Calculated properties

At the r2SCAN+rVV10 level, FrNaHgSe2 (Cmme) shows an electrons per atom (filled shells, Hg 5d) of 9.9, a band centre from the valence band top (filled shells, Hg 5d) of -6.50 eV, an electrons per atom (filled shells, Se 4p) of 5.1 and a band centre from the valence band top (filled shells, Se 4p) of -1.00 eV.